DFT results

compound & symmetry & case & method & remark & result \\
\hline
BaCu$_{2}$Ni & R3m & under biaxial strain of -1% in the (0001) plane & HSE06 & - & density of states within about 0.2 eV of the Fermi energy 0.378 states/eV per atom; Fermi-surface average of v$_{F}$ 6.825 10⁵ m/s \\
Mo$_{5}$Nb$_{4}$W (110) surface & P4/mmm & d$_{slab}$ = 4.5 Å & HSE06 & doubtful & density of states within about 0.2 eV of the Fermi energy 1.007 states/eV per atom \\
Ca$_{3}$La$_{4}$ & I4/mmm & - & SOGGA & - & density of states within about 0.2 eV of the Fermi energy 1.292 states/eV per atom \\
Co$_{4}$IrTi & F$\bar{4}$3m & - & LDA & - & density of states within about 0.2 eV of the Fermi energy 1.462 states/eV per atom; near-E$_{F}$ spin polarization -51.73 %; largest local magnetic moment (spin contribution) 1.356 μB \\
ZrTe$_{2}$ (zirconium ditelluride) & P6$_{3}$mc & - & r²SCAN+rVV10 & - & density of states within about 0.2 eV of the Fermi energy 0.252 states/eV per atom \\
NiRbSe$_{2}$ & I$\bar{4}$m2 & - & PBEsol & - & density of states within about 0.2 eV of the Fermi energy 0.716 states/eV per atom; Fermi-surface average of v$_{F}$ 3.870 10⁵ m/s; Hill shear modulus 22.31 GPa; VRH Young's modulus 55.23 GPa; elastic modulus C$_{11}$ 87.93 GPa; elastic modulus C$_{12}$ 11.73 GPa \\
Co$_{2}$Mg & Fd$\bar{3}$m & - & LDA+SOC & - & density of states within about 0.2 eV of the Fermi energy 1.513 states/eV per atom; largest local magnetic moment (spin contribution) 1.245 μB; largest magnitude of the atomic orbital moment μ$_{L}$ 0.083 μB \\
CSiSn & Imm2 & - & PBEsol & - & density of states within about 0.2 eV of the Fermi energy 0.210 states/eV per atom \\
CuIn2Bi & R3m & - & mTASK & - & density of states within about 0.2 eV of the Fermi energy 0.388 states/eV per atom; Fermi-surface average of v$_{F}$ 9.886 10⁵ m/s \\
AgAlPdPt & I4/mmm & - & N12 & - & density of states within about 0.2 eV of the Fermi energy 0.280 states/eV per atom \\
CoNi$_{2}$Si$_{5}$W & Imm2 & - & r2SCAN & - & density of states within about 0.2 eV of the Fermi energy 0.470 states/eV per atom \\
Ge$_{2}$SiSn$_{2}$ & R3m & - & OFR2 & - & density of states within about 0.2 eV of the Fermi energy 0.083 states/eV per atom \\
NiF3 & R-3c & on the lattice of PdF3 & HSE12s & doubtful: it relaxed to a cell whose proportions differ from the given one's by over 8% & density of states within about 0.2 eV of the Fermi energy 0.140 states/eV per atom; near-E$_{F}$ spin polarization 100 %; largest local magnetic moment (spin contribution) 1.473 μB \\
FeNiPd & Amm2 & - & r2SCAN & - & density of states within about 0.2 eV of the Fermi energy 0.684 states/eV per atom; near-E$_{F}$ spin polarization -59.97 %; largest local magnetic moment (spin contribution) 3.169 μB \\
Al$_{3}$Rh$_{2}$Ti & P4/mmm & - & HSE06 & - & density of states within about 0.2 eV of the Fermi energy 0.291 states/eV per atom; Hill shear modulus 95.75 GPa; VRH Young's modulus 241.6 GPa; elastic modulus C$_{11}$ 312.1 GPa; elastic modulus C$_{12}$ 85.57 GPa; elastic modulus C$_{13}$ 131.3 GPa \\
CaCrF$_{6}$ & Fm$\bar{3}$m & cell parameters taken from CaTiF$_{6}$ & r2SCAN & - & density of states within about 0.2 eV of the Fermi energy 0.948 states/eV per atom; near-E$_{F}$ spin polarization 100 %; largest local magnetic moment (spin contribution) 2.021 μB \\